Computed values

At the HSE06 + spin-orbit coupling level, free holes in delta1-LiZnPO4 shows a maximum power factor per unit relaxation time (PF/τ) at 300 K of 13 ×10¹⁰ W/(m K² s), a maximum power factor per unit relaxation time (PF/τ) at 600 K of 18 ×10¹⁰ W/(m K² s) and a maximum power factor per unit relaxation time (PF/τ) at 900 K of 18 ×10¹⁰ W/(m K² s).
At the r2SCAN + spin-orbit coupling level, free holes in SrYAgSe2S in Cmcm shows a highest power factor normalised by the relaxation time at 600 K with a Seebeck coefficient of magnitude no less than 100 microvolts per K of 19 ×10¹⁰ W/(m K² s).
At the HSE06 + spin-orbit coupling level, free holes in Sr2ZnTe2F2 in P-4m2 shows a highest power factor normalised by the relaxation time at 300 K with a Seebeck coefficient of magnitude no less than 100 microvolts per K of 27 ×10¹⁰ W/(m K² s).
According to HSE06 + spin-orbit coupling, electrons in Cu3PO4 in I-42m has a maximum power factor per unit relaxation time (PF/τ) at 300 K of 2.7 ×10¹⁰ W/(m K² s), a maximum power factor per unit relaxation time (PF/τ) at 600 K of 7.7 ×10¹⁰ W/(m K² s) and a maximum power factor per unit relaxation time (PF/τ) at 900 K of 14 ×10¹⁰ W/(m K² s).
At the HSE06 + spin-orbit coupling level, free carriers (electrons) in ZnAlSbTe in R3m shows a maximum power factor per unit relaxation time (PF/τ) at 300 K of 21 ×10¹⁰ W/(m K² s), a maximum power factor per unit relaxation time (PF/τ) at 600 K of 79 ×10¹⁰ W/(m K² s) and a maximum power factor per unit relaxation time (PF/τ) at 900 K of 150 ×10¹⁰ W/(m K² s).
At the HSE06 + spin-orbit coupling level, free holes in Sr(HSeO3)2 in P-1 shows a maximum power factor per unit relaxation time (PF/τ) at 300 K of 6.0 ×10¹⁰ W/(m K² s), a maximum power factor per unit relaxation time (PF/τ) at 600 K of 10 ×10¹⁰ W/(m K² s) and a maximum power factor per unit relaxation time (PF/τ) at 900 K of 12 ×10¹⁰ W/(m K² s).
According to r2SCAN + spin-orbit coupling, free carriers (electrons) in tetragonal TmAgTe2 (remark: The undoped crystal's own electrons and holes change the coefficient by 10 μV/K or more up to 10¹⁸ per cm³ at 900 K, and the second set's often at heavier doping and lower temperature too. Those values hang on the gap, and on giving electrons and holes the same relaxation time. r2SCAN usually makes a gap too narrow. In the DFT code and without spin-orbit coupling, HSE06 gives these bands a gap of 1.40 eV) has a maximum power factor per unit relaxation time (PF/τ) at 300 K of 8.6 ×10¹⁰ W/(m K² s), a maximum power factor per unit relaxation time (PF/τ) at 600 K of 34 ×10¹⁰ W/(m K² s) and a maximum power factor per unit relaxation time (PF/τ) at 900 K of 65 ×10¹⁰ W/(m K² s).
According to r2SCAN + spin-orbit coupling, free holes in antiperovskite K3AuO (remark: The undoped crystal's own electrons and holes change the coefficient by 10 μV/K or more up to 10¹⁹ per cm³ at 600 K and up to 10²⁰ at 900 K, and the second set's often at heavier doping and lower temperature too. Those values, of which some even have their sign reversed, hang on the gap, and on giving electrons and holes the same relaxation time. r2SCAN usually makes a gap too narrow. HSE06 gives these bands a gap of 1.39 eV) has a maximum power factor per unit relaxation time (PF/τ) at 300 K of 51 ×10¹⁰ W/(m K² s), a maximum power factor per unit relaxation time (PF/τ) at 600 K of 80 ×10¹⁰ W/(m K² s) and a maximum power factor per unit relaxation time (PF/τ) at 900 K of 91 ×10¹⁰ W/(m K² s).